Simulation summary

| Crystal | Symmetry | System | Theory | Remark | Top optical phonon [cm⁻¹] |
|---|---|---|---|---|---|
| La₂BiF₁₁ | No. 72 | - | r2SCAN | has imaginary modes; without LO-TO splitting | 566 |
| In2Al2PSb3 | R3m | -2% biaxial strain in the (0001) plane | PBEsol | without LO-TO splitting | 408 |
| Au2AgZn | C2/m | - | HSE06 | without LO-TO splitting | 160 |
| ZnInAlTe₂Se₂ | No. 1 | - | r²SCAN+rVV10 | without LO-TO splitting | 352 |
| C₆H₁₂N₂S₄ | No. 2 | under 2 GPa | r²SCAN+D3(BJ) | without LO-TO splitting | 3270 |
| Sr₂FeO₃Cl | No. 129 | - | r²SCAN+U | without LO-TO splitting | 641 |
| Cs₂SCl₆ | No. 225 | - | r2SCAN | without LO-TO splitting | 332 |
| Ga₄SbSe₃ | No. 139 | - | MACE-MPA-0 (machine-learned potential) | without LO-TO splitting | 150 |
| Cd₃HgSn₄S₄ | No. 8 | under uniaxial strain of +2% in the [001] direction, other dimensions fixed | PBEsol | without LO-TO splitting | 243 |
| InGeTe₂ | No. 166 | (0001) in-plane biaxial strain of +1.5% | PBEsol | without LO-TO splitting | 143 |
| Hf₂TiSb | No. 123 | - | PET-OMat-S (machine-learned potential) | without LO-TO splitting | 195 |
| Rb2ZrCl2I4 | C2/m | +1.5% biaxial strain in the (001) plane | PET-OMAD-S (machine-learned potential) | without LO-TO splitting | 308 |
| perovskite GdVO₃ | - | - | r²SCAN+U | without LO-TO splitting | 661 |
| CoNi₅ | No. 12 | - | PET-OMat-S (machine-learned potential) | without LO-TO splitting | 296 |
| CdMgTiSe₄ | No. 82 | - | MACE-MPA-0 (machine-learned potential) | without LO-TO splitting | 296 |
| CdNi₂Al | No. 123 | - | HSE06 | without LO-TO splitting | 317 |
| CaY₂SnN | No. 123 | - | LDA | without LO-TO splitting | 429 |
| Co2AuCuSn4 | P-3m1 | - | PBEsol | without LO-TO splitting | 245 |
| MgZn₂Se₂Te | No. 156 | - | PBEsol | without LO-TO splitting | 324 |
| BaMn₂Sn₂ | No. 139 | strained +2.25% in shear between [100] and [001] | PBEsol | doubtful: a reported test of magnetic order or of stability may not show what is said of it; without LO-TO splitting | 219 |
| Cd₂Sc₃InO₈ | No. 166 | (0001) in-plane biaxial strain of -1.2% | PBEsol | without LO-TO splitting | 624 |
| Sn₄SiGe₃ | No. 8 | +1% uniaxial deformation along [001] | r2SCAN | without LO-TO splitting | 356 |
| CH5ClNO3PZn | P21/c | - | r²SCAN+rVV10 | without LO-TO splitting | 3387 |
| CsAuHgTe₂ | No. 67 | - | MACE-MPA-0 (machine-learned potential) | without LO-TO splitting | 186 |